Computed values

Rb₂BeH₄ (Pnma) by r2SCAN → calculated least direct gap 5.20 eV
brownmillerite Sr₂ScGaO₅ by HSE06 → calculated least direct gap 4.51 eV
orthorhombic SiS₂ by HSE06 → calculated least direct gap 4.21 eV
RbIn₂PuI₆ (R3) by HSE06 → calculated least direct gap 1.88 eV
YAlH6 (R-3m) by HSE06 → calculated least direct gap 3.77 eV
CaGa₂GeO₆ (C2/c) by HSE06 → calculated least direct gap 4.61 eV, calculated band gap with spin-orbit coupling 4.56 eV
C₄H₁₂O₃P₂ (C2/c) by r2SCAN+rVV10 → calculated least direct gap 6.20 eV
Pb₂SeBr₂ (R-3m) by r2SCAN+rVV10 → calculated least direct gap 1.70 eV, calculated band gap with spin-orbit coupling 1.18 eV
Tl₂PdCr₂S₆ (C2/m) by r2SCAN → calculated least direct gap 0.54 eV, calculated band gap with spin-orbit coupling 0.48 eV
Na5P3O10 (C2/c) by r2SCAN → calculated least direct gap 5.53 eV
Cs3Dy2ScTe6 (C2/m) by HSE06 (remark: 4f levels left out) → calculated least direct gap 2.44 eV, calculated band gap with spin-orbit coupling 1.47 eV, calculated least direct gap with spin-orbit coupling 2.15 eV
CuMg₅O₆ (Pmma) by r2SCAN+U → calculated least direct gap 2.12 eV
C₁₀H₁₄Cl₄N₄Zn (C2/c) by r2SCAN+rVV10 → calculated least direct gap 3.30 eV
Li₄SeO₅ (C2/c) by GW (G0W0@r2SCAN) → calculated least direct gap 6.40 eV, quasiparticle weight at valence top 0.79, quasiparticle weight at conduction bottom 0.84, calculated band gap with spin-orbit coupling 6.28 eV, calculated least direct gap with spin-orbit coupling 6.40 eV
Cs₂HfI₄Br₂ (C2/m) by r2SCAN+rVV10 → calculated least direct gap 2.69 eV, calculated band gap with spin-orbit coupling 2.48 eV
Nb2Fe2BiSb (Pm) by HSE06 → calculated least direct gap 1.63 eV, calculated band gap with spin-orbit coupling 1.31 eV, calculated least direct gap with spin-orbit coupling 1.59 eV
MgGaCrO4 (P4122) by HSE06 → calculated least direct gap 5.22 eV
C7H12ClO6P (P-1) by r2SCAN+rVV10 → calculated least direct gap 4.41 eV
MgInAlTe₄ (I-4) by HSE06 → calculated least direct gap 2.38 eV
Fr₃AuI₆ (Immm) by r2SCAN+rVV10 → calculated least direct gap 0.91 eV, calculated band gap with spin-orbit coupling 0.72 eV, calculated least direct gap with spin-orbit coupling 0.82 eV
Na3GaBr4 (Cmmm) by HSE06 → calculated least direct gap 4.02 eV, calculated band gap with spin-orbit coupling 3.95 eV
Ba₅IrBr₅ (C2/m) by HSE06 → calculated least direct gap 0.61 eV
ZrTe₂Br₂ (C2/m) by HSE06+D3 → calculated least direct gap 0.52 eV, calculated band gap with spin-orbit coupling 0.38 eV, density 5.86 g/cm³, energy above competing phases 43 meV/atom
BaCrO₄ (Pnma), spin polarization neglected by r2SCAN+U → calculated least direct gap 3.27 eV; vs measured: BaCrO4 (Pnma): band gap = 2.63 eV
MoTe₂O₇ (P2₁/c) by HSE06 → calculated least direct gap 4.06 eV, calculated band gap with spin-orbit coupling 3.96 eV
CH3Cl3Te (P21/c) by HSE06 → calculated least direct gap 4.06 eV, calculated band gap with spin-orbit coupling 3.88 eV, calculated least direct gap with spin-orbit coupling 3.97 eV
Al₂S₃ (Cmc2₁) by r2SCAN+rVV10 → calculated least direct gap 3.40 eV; vs measured: Al2S3 (α, P61): band gap = 4.1 eV (300 K)
RbMgNpBr₆ (P-31c) by HSE06 → calculated least direct gap 3.89 eV
Cu₃TiO₄ (P2₁/c) by HSE06 → calculated least direct gap 2.27 eV
LiPb₂InO₆ (R3) by HSE06 → calculated least direct gap 1.68 eV, calculated band gap with spin-orbit coupling 1.64 eV, calculated least direct gap with spin-orbit coupling 1.67 eV
NaLiSn₂Br₆ (R3) by HSE06 → calculated least direct gap 3.47 eV, calculated band gap with spin-orbit coupling 3.19 eV, calculated least direct gap with spin-orbit coupling 3.21 eV
Ag₃Rh(PO₄)₂ (C2/m) by r2SCAN → calculated least direct gap 1.91 eV